Calculated properties

Compound & Symmetry & System & Theory & Result \\
\hline
MnCo$_{2}$ & #227 & - & DFT-PBEsol & net moment 2.21 μB per atom \\
Sr$_{3}$Ag$_{3}$Sn & #12 & - & DFT-r2SCAN & plasma frequency 2.57 eV; rms Fermi velocity 4.28 ×10⁵ m/s; resistivity times mean free path 34.3 ×10⁻¹⁶ Ω m²; lowest plasma frequency 1.36 eV; highest plasma frequency 3.20 eV; resistivity times mean free path along best axis 22.5 ×10⁻¹⁶ Ω m² \\
Ta3N5 & Cmcm & La on Ta's site, site 8f at 0 0.13 0.56, in equilibrium with the phases into which the crystal would decompose & r2SCAN with HSE06 band edges & formation energy with Fermi level in mid gap 3.93 eV \\
Fe$_{3}$Te$_{2}$Se & #35 & - & r2SCAN+rVV10 & net moment 0.00 μB per atom \\